* Na9ScMo6O24 [R-3]: r2SCAN magnetic moment 0.00 μB/formula unit
* AlFe₃Tb₂ [P2₁]: r2SCAN (remark: 4f moments left out) magnetic moment 0.00 μB/formula unit
* manganese ditelluride (MnTe₂) [Pa-3]: revPBE (remark: other calculations of this phase find no net moment) magnetic moment 1.09 μB/formula unit
* FeTlOF3 [P21]: r2SCAN magnetic moment 0.00 μB/formula unit
* Sc₆Tl₂Sb₃Se₆ [P-31m]: r2SCAN magnetic moment 0.00 μB/formula unit
* LiGdMg₂ [I4/mmm]: PBEsol magnetic moment 0.00 μB/formula unit
* CoTc₂V₂Ti [P4₂/mmc]: r2SCAN magnetic moment 1.14 μB/formula unit
* perovskite calcium ruthenium trioxide: r2SCAN magnetic moment 2.0 μB/formula unit
* CsCdThPSe2 [Cmcm]: r2SCAN+rVV10 magnetic moment 0.00 μB/formula unit
* divanadium pentoxide (V₂O₅) [C2/m]: HSE06 magnetic moment 0.00 μB/formula unit
* Fe₂CaBa₃O₉ [P-3m1]: PBEsol magnetic moment 0.00 μB/formula unit
* MoSn₂S₂ [P-6m2]: r2SCAN+rVV10 magnetic moment 0.00 μB/formula unit
* Bi₄TlRb₃Se₈ [R-3m]: r2SCAN+rVV10 magnetic moment 0.00 μB/formula unit
* C15 Rh₂Sm: PBEsol (remark: 4f moments left out) magnetic moment 0.00 μB/formula unit
* CuPt₄Ni₄ [I4/mmm]: r2SCAN magnetic moment 4.79 μB/formula unit
* MoMn₃CoN₅ [Cmc2₁]: r2SCAN magnetic moment 0.00 μB/formula unit
* Os₇Yb₄Ge₆ [Im-3m]: r2SCAN magnetic moment 0.00 μB/formula unit
* Sc₂N [I4/m]: r2SCAN magnetic moment 0.00 μB/formula unit
* HfRuP [P-62m]: r2SCAN magnetic moment 0.00 μB/formula unit
* InMo3Te3 [P63/m]: r2SCAN+rVV10 magnetic moment 0.00 μB/formula unit
* zircon-type holmium vanadate: v2-sregTM (remark: other calculations of this phase find no net moment) magnetic moment 4.00 μB/formula unit
* TaMg₆O₈ [Cmme]: r2SCAN magnetic moment 0.00 μB/formula unit
* Ca₄BaO₅ [I4/m]: r2SCAN magnetic moment 0.00 μB/formula unit
* PbHg₂Pt₃ [P6/mmm]: r2SCAN magnetic moment 0.00 μB/formula unit
* Pt₁₄NiCo [Amm2]: r2SCAN magnetic moment 7.85 μB/formula unit
* CrCs₃Ge₂O₇ [C2/c]: PBE+U magnetic moment 0.00 μB/formula unit
* Pt₄Ge₅ [P6₃/mmc]: r2SCAN magnetic moment 0.00 μB/formula unit
* Sc₃AsTe₂ [C2/m]: r2SCAN+rVV10 magnetic moment 0.00 μB/formula unit
* Bi₃RhMn [Cmmm]: TM (remark: other calculations of this phase find no net moment) magnetic moment 4.12 μB/formula unit
* CoCeSi [P4/nmm]: r2SCAN magnetic moment 0.38 μB/formula unit
* Ir₅Lu [F-43m]: PBE magnetic moment 0.00 μB/formula unit
* SrSI [P2₁/c]: rev-vdW-DF2 magnetic moment 0.00 μB/formula unit